Computed values

Q: What does DFT (r2SCAN) give for AlZnMo₄C₂ in P6̄m2?
A: The colour CIELAB (L*) is 74, the colour CIELAB (a*) is 5, the colour CIELAB (b*) is 4 and the colour CIELAB (C*) is 7.

Q: What does DFT (r2SCAN) give for Ti₂GeH in I4/mcm?
A: The colour CIELAB (L*) is 77, the colour CIELAB (a*) is -2, the colour CIELAB (b*) is 1 and the colour CIELAB (C*) is 2.

Task: estimate the DFT (r2SCAN) result for CuIrRhGe in F4̄3m.
Answer: colour CIELAB (L*) 77, colour CIELAB (a*) 1, colour CIELAB (b*) 4 and colour CIELAB (C*) 4

Task: estimate the DFT (r2SCAN) result for Rh₂MgSc in P4/mmm.
Answer: colour CIELAB (L*) 78, colour CIELAB (a*) 1, colour CIELAB (b*) 12 and colour CIELAB (C*) 12